Calculated properties

Lu3Si5 on InAs(001) was studied in DFT (r2SCAN), where its energy per unit interface area equals 0.26 J/m².
the ML HfSe₂/Pb (111) interface was studied in r2SCAN+rVV10 with HSE06 band edges (remark: this method failed a lab check: a barrier's change between two contacts, against spectra), where its Schottky barrier to the conduction band equals 0.200 eV and its Schottky barrier to the valence band equals 0.936 eV.
Pt₂AgZn₆ in C2/m was studied in DFT (r2SCAN), where its average volume of platinum atoms by Bader partitioning equals 20.4 Å3, its average volume of silver atoms by Bader partitioning equals 15.8 Å3 and its average volume of zinc atoms by Bader partitioning equals 12.1 Å3.
C₁₁H₉N₅OS in P1̄ was studied in r2SCAN+rVV10, where its convex hull distance ΔE_hull equals 286 meV/atom, its E_coh equals 5.01 eV/atom and its density equals 1.56 g/cm^3.
Y2Sc3Rh2 in C2/m was studied in DFT (r2SCAN), where its logarithmic derivative of the magnetic moment with respect to volume equals 1.67 and its bulk modulus (K) equals 68.8 GPa.
Li on Zn's site in HgZn2S3 in Fdd2 (site 8a at 0 0 0.5) was studied in hybrid DFT (HSE06) (remark: further charges may be stable), where its (+1/−1) level relative to the valence band maximum equals 0.15 eV and its (+1/−1) level's depth below the conduction band minimum equals 1.96 eV.
Within DFT (r2SCAN), WNiSi in Pnma is found to have a formation energy from the elements of -0.35 eV/atom.
Hf₄NbVC₆ in C2/m was studied in PET-OMat-S (machine-learned potential), where its formation energy from the elements equals -0.81 eV/atom.
Within DFT (r2SCAN), Au₅Si in P1 is found to have a Drude plasma frequency of 4.59 eV, a Fermi velocity vF (rms) of 8.04 ×10⁵ m/s, a ρλ of 20.2 ×10⁻¹⁶ Ω m², a minimum plasma frequency of 3.91 eV, an ωp,max of 5.13 eV and a best-axis ρλ of 17.1 ×10⁻¹⁶ Ω m².
Within hybrid DFT (HSE06), La₃AlO₆ in Cmc2₁ is found to have a magnetization M of 0.00 μB per atom.
NaTlPuF6 in P-31c was studied in r2SCAN+U, where its convex hull distance ΔE_hull equals 86 meV/atom and its density equals 5.43 g/cm^3.
BaIn₂P₂ in R3̄m was studied in DFT-LDA, where its formation energy from the elements equals -0.62 eV/atom.